First-principles data

Ag4CdHgBr8 (Amm2, no. 38); revTPSS; cell volume V: 957.2 Å³; number of atoms in the cell: 28
strontium metatantalate (P-31m, no. 162); r2SCAN; unit cell volume (9 atoms): 129.8 Å³
RuMo5N6 (P-3m1, no. 164); PBE; unit cell volume: 120.1 Å³; number of formula units Z: 1
NbCuNi6 (Cmmm, no. 65); r2SCAN+SOC; unit-cell volume (16 atoms): 182.3 Å³
TaNbV2O10 (Pm, no. 6); SevenNet-0 (machine-learned potential); volume of the conventional unit cell (14 atoms): 188.8 Å³
Cs10AsNS8Cl4 (Imm2); HSEsol; volume of the conventional unit cell: 1815 Å³; number of formula units Z: 2
lead hafnate (Pbam, no. 55); r2SCAN; conventional cell volume (40 atoms): 563.6 Å³
Cs3ScS3 (C2/m, no. 12); r2SCAN+rVV10; unit cell volume: 1035 Å³; number of atoms in the cell: 28
ditungsten trinitride (Cm, no. 8); r2SCAN; unit cell volume: 217.4 Å³; number of formula units Z: 4
Be2ZnCdO4 (Pm, no. 6); LDA; volume of the unit cell: 75.66 Å³; number of formula units Z: 1; volume per atom: 9.458 Å³
TiV2Mo (Fm-3m); PET-MAD-S 1.6 (machine-learned potential); unit-cell volume (Z = 4): 235.7 Å³
BaTiSi3O9 (P-6c2); BLYP; unit cell volume: 394.2 Å³; number of atoms in the cell: 28
Pb4Te3Se (P-43m, no. 215); PET-OMat-S+D3(BJ) (machine-learned potential); conventional cell volume: 364.9 Å³; number of formula units Z: 1; volume per atom: 45.61 Å³
Al4P2AsSb (R3m); MACE-MPA-0+D3(BJ) (machine-learned potential); unit-cell volume (hexagonal axes): 540.9 Å³; number of atoms in the cell: 24; volume per atom: 22.54 Å³
BiSbSe3 (R3m); PBE+D3(BJ); cell volume (hexagonal axes): 407.8 Å³; number of atoms in the cell: 15; volume per atom: 27.19 Å³
YbSnBr4 (P2/m, no. 10); r2SCAN+rVV10; unit-cell volume (Z = 1): 195.8 Å³; volume per atom: 32.64 Å³